Computed values

DFT-HSE06 run on K₂Ag₂NiCl₆ in C2/m, #12 finished: sizes of the largest moments within atomic spheres (Ni) = 1.71 μB
r2SCAN+rVV10 run on non-crystalline Si₇₇C₁₅H₈ (at.%, 2.190 g/cm3) (remark: a learned potential made the glass) finished: Young's modulus = 110.517 GPa, mean bond length = 2.240 Å, formation energy = 0.274 eV/atom, pressure = -4.064 GPa
DFT-HSE06 run on CrGeO4 in I41md finished: magnetic moment = 0.33 μB/atom
DFT-r2SCAN run on Pd₃Pt₁₂Ga in P4/mmm, #123 finished: mean Bader charge (Pd) = 0.18 e, mean Bader charge (Pt) = -0.13 e, mean Bader charge (Ga) = 1.05 e
DFT-r2SCAN run on LiPr2(CN2)2F3 in C2/c finished: highest phonon frequency = 2197 cm-1, highest longitudinal phonon frequency at gamma = 2197 cm-1, mean phonon frequency = 452 cm-1, Debye temperature of the mean phonon frequency = 866 K, widest phonon gap = 728 cm-1, zero point energy = 84.0 meV/atom
DFT-r2SCAN run on YSc₂ZrAs₄ in P2/m, #10 finished: permittivity at 633 nm (ε1) = 9.9, permittivity at 633 nm (ε2) = 10
DFT-HSE06 run on Ta3N5 in Cmcm, N vacancy, site 8f at 0 0.05 0.12 finished: transition level above valence band (+3/+1) = 1.94 eV, transition level below conduction band (+3/+1) = 0.30 eV
r2SCAN+U run on FeTa₂S₆ in P1, #1 finished: largest atomic moment = 3.51 μB, magnetisation = 0.00 T, lead of parallel spins over the best other order = -4 meV per magnetic atom
HSE06 + SOC run on CaPdBN in P4/nmm, #129, p-type transport finished: Seebeck coefficient at 900 K (doping 1e+18 per cm³) = -21 μV/K, Seebeck coefficient at 900 K (doping 1e+19 per cm³) = -16 μV/K, Seebeck coefficient at 900 K (doping 1e+20 per cm³) = 37 μV/K, Seebeck coefficient at 900 K (doping 1e+21 per cm³) = 104 μV/K
r2SCAN + SOC run on Ba2YAg5S6 in C2/m, electrons finished: Seebeck coefficient at 900 K (doping 1e+18 per cm³) = -596 μV/K, Seebeck coefficient at 900 K (doping 1e+19 per cm³) = -398 μV/K, Seebeck coefficient at 900 K (doping 1e+20 per cm³) = -210 μV/K, Seebeck coefficient at 900 K (doping 1e+21 per cm³) = -58 μV/K
r2SCAN+rVV10 run on C₁₂H₈F₁₂I₂N₂ in P1̄, #2 finished: elastic constant (C24) = 6.5 GPa, elastic constant (C25) = -2.8 GPa, elastic constant (C26) = -3.0 GPa, elastic constant (C34) = 4.6 GPa, elastic constant (C35) = -4.0 GPa, elastic constant (C36) = -3.6 GPa
DFT-r2SCAN run on Sc₃TaRh₄ in P4/mmm, #123 finished: plasma frequency = 4.38 eV, rms Fermi velocity = 4.65 ×10⁵ m/s, resistivity times mean free path = 12.6 ×10⁻¹⁶ Ω m², lowest plasma frequency = 3.88 eV, highest plasma frequency = 5.23 eV, resistivity times mean free path along best axis = 9.71 ×10⁻¹⁶ Ω m²
DFT-r2SCAN run on TaZr₄W₅ in P4/mmm, #123 finished: elastic constant C33 = 227.0 GPa, elastic constant C44 = 46.09 GPa, Poisson's ratio (Hill average) = 0.391, longitudinal speed of sound in a polycrystal = 4.213 km/s, transverse speed of sound in a polycrystal = 1.781 km/s, elastic Debye temperature = 227.3 K
r2SCAN with HSE06 band edges run on wakefieldite (YVO₄), H interstitial (Hᵢ) finished: unpaired electrons (charge +1) = 0.00, unpaired electrons (charge 0) = 1
DFT-r2SCAN run on K₅Pr₄Si₄O₁₆F in I4̄, #82 finished: isochoric specific heat at 298 K = 0.491 J/(g K)
r2SCAN+rVV10 run on Y₈AsTe₄Se₃ in R3̄m, #166 finished: volume = 26.4 Å³/atom
DFT-r2SCAN run on PdCd in P4/mmm finished: formation energy = -0.46 eV/atom
DFT-HSE06 run on Cd2SeTe in I-42d, at 1.5 GPa finished: change in volume = -3.087 %
DFT-r2SCAN run on TaCr₄Al in F4̄3m, #216 finished: interband ε2 (3 eV) = 17, interband ε2 (5 eV) = 15
DFT-r2SCAN run on VFeZn in I4mm, #107 finished: interband ε2 (0.5 eV) = 5.8, interband ε2 (0.75 eV) = 22, interband ε2 (1 eV) = 32, interband ε2 (1.25 eV) = 28, interband ε2 (1.5 eV) = 30, interband ε2 (2 eV) = 28
DFT-r2SCAN run on HfW₂C₃ in P3̄m1, #164, using the HfNb₂C₃ cell parameters finished: mean distance to the nearest neighbour = 2.250 Å, mean distance from the W site to its 6 nearest neighbours = 2.237 Å
GW (G0W0@r2SCAN) run on Cd₃SnS₃Te in R3m, #160, using the Cd₃ZnS₃Te cell parameters finished: theoretical band gap = 1.56 eV
DFT-r2SCAN run on NaLi₂CeSb₂ in P3̄m1, #164 finished: energy above hull = 0.0 meV/atom, cohesive energy = 3.18 eV/atom, density = 4.79 g/cm³, formation energy with spin-orbit coupling = -0.968 eV/atom
DFT-PBEsol run on Ti₄IrAg in P4/mmm, #123 finished: density of states within about 0.2 eV of the Fermi level = 0.533 states/eV per atom, shear modulus (Hill average) = 73.00 GPa, Young's modulus (Hill average) = 188.8 GPa, elastic constant C11 = 267.6 GPa, elastic constant C12 = 91.19 GPa, elastic constant C13 = 122.5 GPa